[DFT-r2SCAN] VPtGe (space group P2_1/m): θD from elastic constants = 344.2 K
[B1WC] Al3NP2 (space group Imm2), at 10 GPa: calculated band-gap energy = 0.9 eV
[SCAN0] ZnMn2SnO6 (space group R3), neutral manganese antisite on the tin site (MnSn), 40-atom host supercell (remark: doubtful): calculated largest gap near EF = 2.316 eV
[DFT-r2SCAN] MgAg2Al (space group Fm-3m): mean Bader charge on magnesium atoms = 1.61 e, mean Bader charge on silver atoms = -1.19 e, mean Bader charge on aluminum atoms = 0.77 e
[PET-OMat-S (machine-learned potential)] Ga2AlPAs2 (space group P3m1): lowest optical-branch frequency at the BZ center (negative for an imaginary mode) = 53.85 cm-1, average lattice thermal conductivity at 300 K = 28.76 W/m·K, κL (⊥ c, 300 K) = 31.64 W/m·K, c-axis lattice thermal conductivity at 300 K = 23.01 W/m·K, isotropic average of the lattice thermal conductivity tensor at 300 K in the absence of isotopic disorder = 29.20 W/m·K
[DFT-HSE06] Sn2Ta2O7 (space group C2/m), (001)-plane biaxial strain: +2%: calculated direct band gap = 2.907 eV
[r2SCAN+rVV10] In4SeS3 (space group Pmn2_1): In–S nearest-neighbor distance = 2.46 angstrom, In–Se nearest-neighbor distance = 2.58 angstrom
[DFT-HSE06] Li10N3Cl (space group P-6m2): calculated band-gap energy = 2.5 eV
[DFT-HSE06] HP3-silicon disulfide, fluorine incorporated on the sulfur sublattice (FS): (+1/0) defect level above the top of the valence band = 2.08 eV, (+1/0) defect level below the bottom of the conduction band = 2.13 eV, (0/−1) defect level above the top of the valence band = 2.98 eV, (0/−1) defect level below the bottom of the conduction band = 1.23 eV
[DFT-r2SCAN] CaRh2Sn (space group Fm-3m): calculated Eg (with SOC) = 0.00 eV
[r2SCAN+rVV10 shifted to the HSE06 gap] C12H16OSe2 (space group P-1): refractive index (589 nm, 35° from c) = 1.76, refractive index n at 55° from [010] (λ = 589 nm) = 1.86, n (λ = 589 nm, E at 42° to a) = 2.01
[HSE06 + spin-orbit coupling] MgTa2S4 (space group Imm2), electrons: peak thermoelectric power factor per relaxation time at 300 K = 17 ×10¹⁰ W/(m K² s), peak thermoelectric power factor per relaxation time at 600 K = 46 ×10¹⁰ W/(m K² s), peak thermoelectric power factor per relaxation time at 900 K = 71 ×10¹⁰ W/(m K² s)
[r2SCAN+rVV10] Ca3Pd4Bi8 (space group Pbam): modulus of rigidity = 23 GPa, modulus of elasticity = 61 GPa
[DFT-r2SCAN] GdYScSbO7 (space group Imma), 121Sb Mössbauer spectrum: Sb IS vs. InSb = 8.21 mm/s, quadrupole coupling eQV_zz at the Sb site = -5.14 mm/s, electric field gradient Vzz at Sb = 11.7 ×10²¹ V/m², ηQ(Sb) = 0.34
[DFT-r2SCAN] CaY2Zn4Si4 (space group Immm): DOS(EF) = 0.32 per eV per atom
[DFT-HSE06] GeSiO4 (space group P3121), (0001) surface, ending in O over Si, from the bulk band edges: surface electron affinity χ = 3.4 eV
[QSGW] Al6Si5 (space group R-3c), -1% [0001] uniaxial strain: calculated band-gap energy = 1.1 eV
[PET-OMAD-S (machine-learned potential)] GaAl6P6Sb (space group R3m) (remark: without LO-TO splitting): top zone-centre optical mode = 459 cm-1
[r2SCAN with HSE06 band edges] cubic spinel germanium nitride, aluminum incorporated on the germanium sublattice (AlGe), Wyckoff 16d, x = 0.5, y = 0.5, z = 0.5, at equilibrium with the competing phases the host would decompose into (remark: further charges may be stable): energy of defect formation with the Fermi level at the gap centre = 0.63 eV
[r2SCAN+rVV10] CaB2O4(101) (Pbcn)/La4O4Se3(100) (Amm2): ideal work of separation (W_sep) = 0.94 J m⁻², shortest interatomic distance across the interface = 2.35 angstrom, interfacial dipole energy = 0.82 eV
[r2SCAN+rVV10] RbTlCu2Se2 (space group Cmcm): electric field gradient Vzz at Cu = -8.84 ×10²¹ V/m², ηQ(Cu) = 0.05, Cu NQCC (absolute value) = 47.0 MHz, max. NQR freq. (Cu) = 23.5 MHz, electric field gradient Vzz at Se = -11.2 ×10²¹ V/m², ηQ(Se) = 0.71
[r2SCAN+rVV10] BN(0001) (P6_3/mmc)/RuAl(111) (Pm-3m) (remark: this method missed its lab check): zero-frequency relative permittivity of the film in the normal direction = 3.24
[DFT-HSE06] TiC(111)/4H-SiC(000-1) contact with interfacial Sb_Si substitution, 3.05×10¹⁴/cm² (remark: a nearly equal site gives another shift; an idealized interface; the same calculation in r2SCAN failed its lab check on Si and Ge): relative energy of the dopant on a bulk-like Si site in 4H-SiC, referenced to the main interface site = 0.14 eV, substitutional site energy on the Si site in the fourth atomic layer of 4H-SiC, relative to the main interface site = 0.00 eV, ΔE(X_Si, layer 2 of 4H-SiC), referenced to the main interface site = 0.05 eV
[r2SCAN+U] Rb2ScV3F12 (space group R-3m): mean atomic volume = 16 Å³/atom
[r2SCAN+rVV10] MgB4 (magnesium tetraboride) (space group Pnma), (101) slab: surface energy σ = 2.3 J m⁻²
[r2SCAN+rVV10] Pb(100) contact to ML MoTe2: work of adhesion W_adh for rigid separation = 0.363 J m⁻², interfacial spacing = 3.46 angstrom, WF of the contact = 3.98 eV, vacuum level with the sheet relative to that without it = 0.187 eV
[DFT-r2SCAN] YIrCu (space group Imma): electric field gradient Vzz at Y = -1.33 ×10²¹ V/m², ηQ(Y) = 0.70, electric field gradient Vzz at Cu = -5.49 ×10²¹ V/m², ηQ(Cu) = 0.66, Cu NQCC (absolute value) = 29.2 MHz, max. NQR freq. (Cu) = 15.6 MHz
[r2SCAN+rVV10] MgIn2S4(100) (Fd-3m)/SrBi2Ta2O9(100) (Cmc2_1): shortest interatomic distance across the interface = 1.93 angstrom, interfacial dipole energy = 0.512 eV
[DFT-r2SCAN] CsRbLiAlH6 (space group P3m1): lowest optical-branch frequency at the BZ center (negative for an imaginary mode) = 53.95 cm-1, ε∞ (isotropic average) = 3.044, orientationally averaged refractive index in the long-wavelength limit = 1.745, optical anisotropy Δn (ne − no) = 0.011
[HSE06 + spin-orbit coupling] Sn2Se3S (space group P-1), n-type carriers: Seebeck coefficient at 900 K and a carrier concentration of 1e+18 cm⁻³ = -571 μV/K, Seebeck coefficient at 900 K and a carrier concentration of 1e+19 cm⁻³ = -408 μV/K, Seebeck coefficient at 900 K and a carrier concentration of 1e+20 cm⁻³ = -217 μV/K, Seebeck coefficient at 900 K and a carrier concentration of 1e+21 cm⁻³ = -69 μV/K
[DFT-r2SCAN] BaBe3O4 (space group P-62c): crystallographic density Dx = 4.39 g/cm3, cohesive energy = 6.04 eV per atom
[DFT-r2SCAN] LaPt2ZnAg (space group F222): average DOS within approximately ±0.4 eV of the Fermi level = 0.405 states/eV per atom, maximum zone-centre vibrational frequency of the computational cell = 180.2 cm-1, alloy formation enthalpy from the I4/mmm parent compounds LaPt2Zn2 and LaPt2Ag2 = 33.16 meV/atom